Crystal & Symmetry & Functional & Result \\
\hline
Ca$_{3}$YbLu$_{2}$Nb$_{2}$O$_{12}$ & P1 & r2SCAN & conventional cell volume 255.2 Å³; number of atoms in the cell 20; volume per atom 12.76 Å³ \\
TiIr$_{3}$B & Pm$\bar{3}$m & r2SCAN & conventional cell volume (5 atoms) 67.85 Å³; volume per atom 13.57 Å³ \\
Sc$_{3}$C & Immm & r2SCAN & volume of the unit cell 156.8 Å³; number of formula units Z 2 \\
InAl$_{5}$ & P4/mmm & PET-OMAD-S (machine-learned potential) & unit cell volume 106.7 Å³; number of formula units Z 1 \\
CsRb$_{2}$AsO$_{4}$ & I$\bar{4}$2m & MACE-MPA-0 (machine-learned potential) & volume of the conventional unit cell (16 atoms) 370.3 Å³ \\
PtNiCo$_{2}$ & P4mm & PBEsol & cell volume (4 atoms) 46.99 Å³ \\
double perovskite Ba$_{2}$CaTeO$_{6}$ & - & r2SCAN & cell volume 594.8 Å³; number of formula units Z 4 \\
HfVSn4 & I4/mcm & r2SCAN & volume of the conventional unit cell 543.1 Å³; number of atoms in the cell 24 \\
W$_{3}$ReO$_{12}$ & Pmm2 & r2SCAN & conventional cell volume (Z = 1) 219.7 Å³ \\
alpha-quartz germanium oxide & - & r²SCAN+D4 & volume of the unit cell (9 atoms) 119.9 Å³ \\
rock-salt LaS & Fm-3m & LDA & unit-cell volume (8 atoms) 192.2 Å³ \\
MnCu$_{4}$Sn & F$\bar{4}$3m & r2SCAN & conventional cell volume (24 atoms) 331.9 Å³ \\
Ni$_{2}$In$_{3}$Bi & Fmm2 & BEEF-vdW & conventional cell volume 490.7 Å³; number of formula units Z 4; volume per atom 20.45 Å³ \\
Ba$_{7}$SrTi$_{8}$O$_{24}$ & I4mm & HSE06 & cell volume V 1022 Å³; number of formula units Z 2 \\
Ta$_{5}$TiGa$_{2}$C$_{2}$ & Amm2 & r2SCAN & unit cell volume 289.4 Å³; number of atoms in the cell 20; volume per atom 14.47 Å³ \\
TiCo$_{2}$Al & P4/mmm & MACE-MPA-0 (machine-learned potential) & volume of the conventional unit cell 49.81 Å³; number of formula units Z 1; volume per atom 12.45 Å³ \\
CsZr$_{3}$F$_{13}$ & R$\bar{3}$m & r²SCAN+rVV10 & unit cell volume (hexagonal axes) 1575 Å³; number of atoms in the cell 102 \\
Hf4Co2Cu & R-3m & PBEsol & unit cell volume (hexagonal axes, 21 atoms) 354.6 Å³ \\
PaN2 & Fm-3m & r2SCAN & volume of the unit cell (12 atoms) 159.8 Å³; volume per atom 13.32 Å³ \\
Co2SiO4 & Pnma & r2SCAN & cell volume 292.3 Å³; number of atoms in the cell 28 \\
Ti$_{2}$MoGe$_{2}$Si$_{4}$ & C222 & rVV10 & conventional cell volume 267.1 Å³; number of formula units Z 2 \\
BaAg$_{2}$SiS$_{3}$Se & P1 & optB88-vdW & conventional cell volume (8 atoms) 196.2 Å³ \\
TaWO$_{5}$ & Amm2 & CHGNet 0.3.0 (machine-learned potential) & unit cell volume 198.5 Å³; number of atoms in the cell 14 \\
Y$_{4}$ZrN$_{5}$ & I4/m & PBEsol & unit cell volume (Z = 2) 273.3 Å³; volume per atom 13.66 Å³ \\
Hf$_{4}$Ni$_{4}$AlGaSb$_{2}$ & I$\bar{4}$ & HISS & unit cell volume 421.8 Å³; number of formula units Z 2 \\
B5N4Sb & I-4 & PET-OMAD-S (machine-learned potential) & volume of the unit cell (Z = 2) 157.2 Å³; volume per atom 7.861 Å³ \\
Ti$_{4}$GaSnN$_{2}$ & P$\bar{6}$m2 & PBEsol & unit-cell volume (8 atoms) 106.6 Å³ \\
silver(I) sulfide (Ag$_{2}$S) & Pn$\bar{3}$m & PBE & unit cell volume 163.5 Å³; number of atoms in the cell 6; volume per atom 27.25 Å³ \\
Rh3Ga5 & P-1 & r²SCAN+rVV10 & cell volume 236.8 Å³; number of formula units Z 2 \\
SnZrS$_{2}$Se$_{2}$ & P$\bar{1}$ & r²SCAN+D3(BJ) & unit-cell volume 148.4 Å³; number of atoms in the cell 6 \\
Li2Mg2In & I4/m & r2SCAN & volume of the unit cell 786.0 Å³; number of formula units Z 8 \\
NbPd$_{3}$Te & Pmmn & r2SCAN & cell volume (20 atoms) 388.0 Å³ \\